tetragonal LaRu2Si2B (#123) by SCAN → unit cell volume (6 atoms) 92.56 Å³
orthorhombic SrLaCuTe3 (#63) by r2SCAN+rVV10 → unit cell volume (24 atoms) 757.7 Å³
rhombohedral CuPtTe3 (#160) by PBE → cell volume V (hexagonal axes, Z = 3) 385.4 Å³
TeS3O8 (C2) by PBEsol → cell volume 402.5 Å³, number of formula units Z 2, volume per atom 16.77 Å³
Ni3ZnAl2 (P-3m1) by r2SCAN → unit cell volume (6 atoms) 70.14 Å³
monoclinic ScTa3N6 (#8) by r2SCAN → unit-cell volume (Z = 2) 270.6 Å³
rhombohedral HgSbS2 (#166) by SevenNet-0 (machine-learned potential) → unit-cell volume (hexagonal axes, Z = 3) 279.4 Å³, volume per atom 23.28 Å³
orthorhombic chromium molybdate by r2SCAN+U → unit cell volume (Z = 4) 1091 Å³
SnSi3Ge4 (Pm) by GFN1-xTB (tight binding) → conventional cell volume (8 atoms) 193.6 Å³
wurtzite copper(I) iodide by MS2 → cell volume V 107.3 Å³, number of formula units Z 2
orthorhombic InGaAsP (#24) by PBEsol → unit-cell volume (16 atoms) 382.9 Å³
orthorhombic zinc aluminum selenide (ZnAl2Se4) (#42) by PET-OMAD-S (machine-learned potential) → volume of the unit cell 654.2 Å³, number of atoms in the cell 28, volume per atom 23.36 Å³